With r2SCAN+rVV10, we obtain for Rb2PtBr2Cl4 (I4/mmm) an energy above hull (E_hull) of 4 meV atom⁻¹, an atomization energy per atom of 3.21 eV per atom, a crystal density of 4.42 g/cm3 and a ΔEf with SOC of -1.432 eV per atom.
Calculations on β-Ga2O3/β-Al0.5In0.25Ga1.25O3 on β-Al0.25Ga1.75O3(010) with a dielectric-dependent hybrid+SOC yield a barrier height for electrons going from β-Ga₂O₃ to β-Al₀.₅In₀.₂₅Ga₁.₂₅O₃ of 0.217 eV, a computed band gap Eg of β-Ga₂O₃ of 5.107 eV and a computed band gap Eg of β-Al₀.₅In₀.₂₅Ga₁.₂₅O₃ of 5.194 eV.
Calculations on p-type conduction in MgZnGe₂O₆ (C2/c, No. 15) with r2SCAN+SOC yield a peak thermoelectric power factor per relaxation time at room temperature of 23 ×10¹⁰ W/(m K² s), a peak thermoelectric power factor per relaxation time at 600 K of 30 ×10¹⁰ W/(m K² s) and a peak thermoelectric power factor per relaxation time at 900 K of 30 ×10¹⁰ W/(m K² s).
With r²SCAN, we obtain for Pd₈Ge₂P (C2/m, No. 12) an interband imaginary permittivity ε″ at 3 eV of 12 and an interband imaginary permittivity ε″ at 5 eV of 7.0.
With r²SCAN, we obtain for the (100) surface of PuSi (Pnma) (ending in Pu over Si) a γ_surf of 1.53 J/m².
With r2SCAN+rVV10, we obtain for SrMg₂Bi₂ (0001) [P3̄m1] on a GaSb (110) [F4̄3m] substrate an interfacial work of separation of 0.57 J/m², a minimum distance across the interface d_min of 2.74 Å and an interface dipole of -0.70 eV.
Calculations on Nb₂WMn (Fm3̄m, No. 225) with r²SCAN yield a ΔEf of 0.05 eV per atom.
With r²SCAN, we obtain for Hf₂FeB₂ (Cmmm, No. 65) an average volume per atom of 12.3 Å^3/atom.
Calculations on Li3AlAs2 (Ibam) with r²SCAN yield an average volume per atom of 17.8 Å^3/atom.
With r²SCAN, we obtain for CoNi₅ (Amm2, No. 38) a mean net atomic charge of Co from Bader analysis of 0.19 e and a mean net atomic charge of Ni from Bader analysis of -0.04 e.
With r2SCAN+rVV10, we obtain for amorphous GeSbTe (atomic ratio Ge:Sb:Te = 36:31:33) (remark: a learned potential made the glass) a harmonic heat capacity at 500 K of 0.233 J g⁻¹ K⁻¹ and a harmonic heat capacity at 600 K of 0.233 J g⁻¹ K⁻¹.
With HSE06+SOC, we obtain for p-type conduction in RbSc₅Te₈ (C2/m, No. 12) a Seebeck coefficient S at T = 600 K and doping concentration 1e+18 cm⁻³ of 488 μV K⁻¹, a Seebeck coefficient S at T = 600 K and doping concentration 1e+19 cm⁻³ of 300 μV K⁻¹, a Seebeck coefficient S at T = 600 K and doping concentration 1e+20 cm⁻³ of 142 μV K⁻¹ and a Seebeck coefficient S at T = 600 K and doping concentration 1e+21 cm⁻³ of 31 μV K⁻¹.
Calculations on Ga-site Cd adjacent to N-site C (Cd_Ga–C_N) in gallium nitride (GaN) with r²SCAN (remark: C_N–Cd_Ga(+4) may not be converged) yield a metastable transition level (+4/+3) above Ev of 0.71 eV.
With r²SCAN, we obtain for HgZn₄S₂Te₃ (Cm, No. 8) (-2.25% biaxial strain parallel to (001)) an average volume per atom of 25.3 Å^3/atom.
Calculations on MgRh2Ga2 (P4/mbm) with r²SCAN (remark: metallic, and in good metals electrons carry most of the heat) yield a B/G ratio of 4.00, a compressional wave velocity of 5.04 km/s, a transverse wave speed cT of 2.18 km/s, a vm of 2.47 km/s, a T_Debye of 299 K and a theoretical minimum κL of 0.87 W m⁻¹ K⁻¹.
With r2SCAN+U+rVV10, we obtain for BiCoMn2O6 (Pbcm) a crystal density of 7.37 g/cm3 and an energy relative to competing phases of 63 meV atom⁻¹.